First-principles data

hybrid DFT (HSE06) predicts that HNaPb (space group P21/m) has a unit cell volume (Z = 2) of 138.1 Å³.

DFT (r2SCAN) predicts that SrAgAl (space group P-62m) has a unit cell volume (9 atoms) of 224.0 Å³.

r2SCAN+rVV10 gives N2PoTh2 (space group I4/mmm) a unit cell volume (Z = 2) of 225.1 Å³.

DFT (r2SCAN) gives BaGd7HO15Sc8 (space group Cm) a unit cell volume (Z = 2) of 1145 Å³.